compound	symmetry	method	remark	total magnetic moment per atom [μ_B/atom]
Y2CoNi	P4/mmm	LDA (VWN)	-	0.09
ordered Zr0.5Ti0.5	Pmc2_1	r2SCAN	-	0.00
ScSn2Bi3	P3m1	r2SCAN+rVV10	-	0.00
La2RuCu3Ge4	P-4m2	r2SCAN	-	0.00
A15 triniobium aluminide	-	OFR2	-	0.00
TlSr2YCu2O7	P4/mmm	r2SCAN+U	-	0.00
LiSc3Ga4	I4/mmm	r2SCAN	-	0.00
CaCrP2O7	P-1	r2SCAN+U	-	0.36
TmAgSe2	P-42_1m	PBEsol	-	0.47
rhombohedral nickel selenide	-	r2SCAN	-	0.00
Zr5Co2SiGe3	P3m1	v2-sregTM	-	0.10
MnCoSi	P6_3/mmc	r2SCAN	-	1.34
AlTi4S8	F-43m	r2SCAN	-	0.00
TlV4Se4S4	Cm	r2SCAN	the magnetic order is undecided	0.39
CsYCuBr6	P1	r2SCAN+rVV10	-	0.11
Fe2IrAl3	P4/mmm	LAK	-	0.66
ordered ZnSn0.5Ge0.5As2	I-4	r2SCAN	-	0.00
Cs3Ba2NpO6	C2/m	r2SCAN	-	0.17
RbAlCrF6	Imma	r2SCAN+U	-	0.44
TeSe2	P-3	r2SCAN+rVV10	-	0.00
ScHf3O6	Cmm2	r2SCAN	-	0.00
Sc2Rh3Sn	P-3m1	r2SCAN	-	0.08
PdCu3	R-3m	r2SCAN	-	0.00
CoF2	P42/mnm	r2SCAN+U	in its own antiferromagnetic order	0.00